Simulation summary

Crystal  Space group  Functional  Result
PbTe  Cmcm, #63  rev-vdW-DF2  unit-cell volume 272.3 Å³; number of formula units Z 4
InGa2Al2Sb5  R3m  GGA-PBEsol  unit cell volume (hexagonal axes) 899.3 Å³; number of formula units Z 3